DFT (PBEsol) predicts that B2 PdIn has a mean linear thermal expansion coefficient at 300 K of 16.96 10⁻⁶/K, a mean Grüneisen parameter at 300 K of 2.930, a heat capacity at constant pressure at 300 K of 51.34 J/(mol K) and an entropy at 298.15 K of 88.94 J/(mol K).
PET-OMAD-S (machine-learned potential) gives zinc-blende AlAs (F-43m, No. 216) a mean linear thermal expansion coefficient at 300 K of 3.844 10⁻⁶/K, a mean Grüneisen parameter at 300 K of 0.484, a heat capacity at constant pressure at 300 K of 44.40 J/(mol K) and an entropy at 298.15 K of 56.46 J/(mol K). As measured, it has a linear thermal expansion coefficient of 5.2 10⁻⁶/K (300 K), a Grüneisen parameter of 0.66 (high-temperature value, thermal expansion), a heat capacity of 45.8 J/(mol K) (298.15 K) and a standard entropy of 60.2 J/(mol K) (cubic, 298 K).
DFT (r2SCAN) predicts that alpha-Ga2O3 has a mean linear thermal expansion coefficient at 300 K of 6.511 10⁻⁶/K, a mean Grüneisen parameter at 300 K of 1.452, a heat capacity at constant pressure at 300 K of 92.85 J/(mol K) and an entropy at 298.15 K of 80.00 J/(mol K). Experimentally, it has a linear thermal expansion coefficient of 11 10⁻⁶/K (α (corundum), powder, along c). Experimentally, Ga2O3 (C2/m) has a heat capacity of 91.8 J/(mol K) (298 K). Experimentally, Ga2O3 (β, monoclinic, C2/m) has a standard entropy of 85 J/(mol K).
DFT (PBEsol) gives defect chalcopyrite ZnIn2Te4 a mean linear thermal expansion coefficient at 300 K of 9.162 10⁻⁶/K, a mean Grüneisen parameter at 300 K of 0.649, a heat capacity at constant pressure at 300 K of 170.66 J/(mol K) and an entropy at 298.15 K of 318.57 J/(mol K).
DFT (PBEsol) gives La3YSe4 (Pm-3m, No. 221) a mean linear thermal expansion coefficient at 300 K of 11.57 10⁻⁶/K, a mean Grüneisen parameter at 300 K of 1.795, a heat capacity at constant pressure at 300 K of 199.60 J/(mol K) and an entropy at 298.15 K of 316.72 J/(mol K).
PET-OMAD-S (machine-learned potential) predicts that Y3InAg2 (P-3m1, No. 164) has a mean linear thermal expansion coefficient at 300 K of 15.99 10⁻⁶/K, a mean Grüneisen parameter at 300 K of 1.869, a heat capacity at constant pressure at 300 K of 150.42 J/(mol K) and an entropy at 298.15 K of 276.66 J/(mol K).
DFT (PBEsol) predicts that AgGaO2 (C2/m, No. 12) has a mean linear thermal expansion coefficient at 300 K of 7.499 10⁻⁶/K, a mean Grüneisen parameter at 300 K of 1.224, a heat capacity at constant pressure at 300 K of 80.60 J/(mol K) and an entropy at 298.15 K of 90.72 J/(mol K).
DFT (LDA) gives MnFe (P4/mmm, No. 123) a mean linear thermal expansion coefficient at 300 K of 8.750 10⁻⁶/K, a mean Grüneisen parameter at 300 K of 2.216, a heat capacity at constant pressure at 300 K of 48.62 J/(mol K) and an entropy at 298.15 K of 54.58 J/(mol K).